First-principles data

crystal & symmetry & theory & ΔH$_f$ [eV/atom] \\
\hline
Y2PtTl & P4/mmm & r2SCAN & -0.92 \\
BeCoGeNi & F-43m, No. 216 & MACE-MPA-0 (machine-learned potential) & -0.29 \\